Computed values

According to MS2, D019 MgCd3 (P63/mmc) has a net magnetic moment μ of 0.00 μB/atom.

At the r2SCAN+U level, the magnesium iron oxide Mg3FeO6 (R-3, rhombohedral) shows a net magnetic moment μ of 0.40 μB/atom.